r2SCAN predicts that erbium cobalt germanide (ErCoGe) [Pnma] has a unit cell volume of 206.4 Å³ and a number of formula units Z of 4. MACE-MPA-0 (machine-learned potential) gives PbSiGe2 [Pmn21] a unit cell volume of 209.7 Å³, a number of atoms in the cell of 8 and a volume per atom of 26.21 Å³. r2SCAN+U predicts that cesium copper oxide (CsCu3O2) [P-3m1] has a unit cell volume of 125.3 Å³ and a number of formula units Z of 1. r2SCAN gives intermetallic LaPdCuZn [R3m] a unit cell volume (hexagonal axes) of 240.5 Å³, a number of formula units Z of 3 and a volume per atom of 20.04 Å³. CHGNet 0.3.0 (machine-learned potential) gives LiNO3 [R-3c] a unit cell volume (hexagonal axes, 30 atoms) of 305.8 Å³. vdW-DF3-opt1 gives K2HSBr [P21/m] a cell volume of 265.0 Å³, a number of formula units Z of 2 and a volume per atom of 26.50 Å³. r2SCAN+rVV10 gives NiBSb2 [Cmmm] a unit cell volume (16 atoms) of 294.6 Å³ and a volume per atom of 18.41 Å³. PET-OMat-S (machine-learned potential) gives intermetallic TiWCuNi [F-43m] a unit cell volume (Z = 4) of 220.6 Å³ and a volume per atom of 13.78 Å³. r2SCAN predicts that LaTiSi3 [P63/mmc] has a cell volume (10 atoms) of 193.2 Å³ and a volume per atom of 19.32 Å³. PBEsol predicts that titanium zirconium vanadium silicide (TiZrV2Si2) [I4mm] has a conventional cell volume of 180.9 Å³ and a number of formula units Z of 2. r2SCAN+D3(BJ)+SOC gives intermetallic Ti4Zr [I4/m] a unit cell volume of 180.6 Å³ and a number of formula units Z of 2. rigid-ion Morse (force field) gives ordered Sn0.5Si0.5O2 [P4122] a unit-cell volume of 537.2 Å³ and a number of atoms in the cell of 24.